With derived from r²SCAN and from the RPA on formation and cohesion (on r²SCAN's orbitals), we obtain for Ca2Al2O5 (space group Ima2) a discrepancy in energy of formation between the random-phase approximation and the exchange-correlation functional of 0.062 eV atom⁻¹.